Simulation summary

compound	space group	case	functional	remark	hole mobility in the photodiode [cm2/V·s]
Cd1 Ge2 Na2 S6	No. 9	wavelength: 355, thickness: 2000, diameter: 80, bias: 5, gap: HSE06, bands: semilocal, hole mobility: 2	a device simulation on DFT inputs	with an input set by hand	2.0